DFT results

Hf2MnSe6Tl3 [C2/m]
functional: r2SCAN+rVV10
Hf quadrupolar coupling constant C_Q (absolute value): 229 MHz
highest Hf NQR frequency: 49.0 MHz

SeSn3 [Pmm2]
functional: SevenNet-0 (machine-learned potential)
formation energy: -0.21 eV per atom

Cu3F12K2Pd [C2]
functional: r2SCAN shifted to the HSE06 gap
photon energy at which the direct absorption coefficient reaches 1 μm⁻¹: 3.17 eV
calculated absorption onset energy minus bandgap: 0.00 eV
photon energy at which the direct absorption coefficient reaches 10 μm⁻¹: 3.18 eV
optical absorption coefficient for vertical transitions at a wavelength of 589 nm: 0.00 per μm
limiting efficiency of a 0.5-micrometre-thick solar cell based on the direct absorption spectrum: 2.9 %

Ni3O6Tl [C2/m]
functional: r2SCAN+U
magnetic moment per atom: 0.30 Bohr magnetons per atom

Ca2TiSiO6 [Fm-3m]
functional: r2SCAN meta-GGA
remark: has imaginary modes
ε_∞: 4.61
refraction index: 2.15
Δn: 0.000
electronic zero-frequency reflectivity R(0): 0.133
optical polarizability: 13.3 Å³ per formula unit
max. polar LO freq.: 879 cm⁻¹

Hf3N [P6_322]
functional: r2SCAN meta-GGA
ratio of absorption cross-section to particle volume for a small sphere suspended in water at wavelengths of 400 to 700 nm: 15 μm²/μm³
ratio of absorption cross-section to particle volume for a small sphere suspended in water at wavelengths of 700 to 1350 nm: 5.3 μm²/μm³

Sr6LiMgIn4 [C2/m]
functional: HISS
average DOS within approximately ±0.4 eV of the Fermi level: 0.591 states/eV per atom

CdIn6Y3Zn2 [C2/m]
functional: r2SCAN meta-GGA
lowest optical phonon frequency at Γ (imaginary shown as negative): 44.16 cm⁻¹

KNaS4Ta2 [P-3m1]
functional: DFT (PBEsol)
single-crystal elastic constant C13: 39.65 GPa
single-crystal elastic constant C33: 155.9 GPa
single-crystal elastic constant C44: 45.64 GPa
Poisson's ratio (Hill): 0.235
polycrystalline P-wave velocity: 5.001 km/s
polycrystalline transverse sound velocity: 2.942 km/s

Au7Cu5Sn [Imm2]
functional: r2SCAN meta-GGA
ρλ product along the least favorable axis: 18.3 ×10⁻¹⁶ Ω m²

GeHfPd5 [P4/mmm]
functional: r2SCAN meta-GGA
ratio of absorption cross-section to particle volume for a small sphere suspended in water at wavelengths of 400 to 700 nm: 11 μm²/μm³
ratio of absorption cross-section to particle volume for a small sphere suspended in water at wavelengths of 700 to 1350 nm: 2.5 μm²/μm³

Ba4C3F [Pm-3m]
functional: HSE06 hybrid DFT
average DOS within approximately ±0.2 eV of the Fermi level: 1.219 states/eV per atom

BaGa2GeMn [P4/mmm]
functional: r2SCAN meta-GGA
unscreened plasma frequency: 2.83 eV
rms electron group velocity at E_F: 4.71 ×10⁵ m/s
product of electrical resistivity ρ and carrier mean free path λ: 29.7 ×10⁻¹⁶ Ω m²
smallest principal plasma frequency: 2.56 eV
plasma frequency along the direction where it is highest: 3.29 eV
resistivity–mean free path product along the best axis: 22.9 ×10⁻¹⁶ Ω m²

wurtzite AlN [P63mc], Ga on Al's site next to O on N's site
functional: PBE0
binding energy of the complex (energy released on pairing) for Ga(Al) (q = 0) + O(N) (q = +1) → (Ga(Al)–O(N)) (q = +1): 0.00 eV
binding energy of the complex (energy released on pairing) for Ga(Al) (q = 0) + O(N) (q = -1) → (Ga(Al)–O(N)) (q = -1): 1.16 eV

NaAu(IO3)4 [P1], F on O's site, site 1a at 0.85 0.34 0.55, in equilibrium with the phases into which the crystal would decompose
functional: r2SCAN with HSE06 band edges
defect formation energy at the valence band maximum (q = +1): -1.49 eV
defect formation energy at the valence band maximum (q = 0): 1.11 eV
defect formation energy at the valence band maximum (q = -1): 3.98 eV

Ca2O4Ti [P2_1/c]
functional: r2SCAN meta-GGA
formation energy relative to the convex hull: 54 meV/atom
cohesive energy per atom: 6.22 eV per atom
density: 3.37 g cm⁻³